Simulation summary

r²SCAN+rVV10, with faces that a learned potential relaxed and DFT didn't run on HfAgCsTeSe2 (Cmcm) finished: formation energy of a 5 nm nanoparticle from MLIP-relaxed slabs (no DFT relaxation) = -1.003 eV/atom